Computed values

- SnNbS2 (P63/mmc), (0001) surface, ending in S over Nb and, on the other side, ending in Sn over S: DFT (r2SCAN) averaged surface energy E_surf 0.43 J m-2, tensile surface stress averaged over both faces and all in-plane directions -0.5 N/m